Simulation summary

Crystal, Symmetry, Method, Volume of the conventional unit cell [Å³], Number of atoms in the cell, Volume per atom [Å³]
RhLiTeO₆, P-31c, r²SCAN, 207.2, 18, 11.51